First-principles data

1. Ti3Se (space group Cmcm), (010)-oriented surface, 9.4 Å slab: DFT-LDA mean density of states in a window of roughly ±0.2 eV centred on EF 1.246 states/eV per atom
2. TiW (space group Fd-3m): r²SCAN minimum Ti–Ti interatomic distance 2.76 Å, minimum W–W interatomic distance 2.76 Å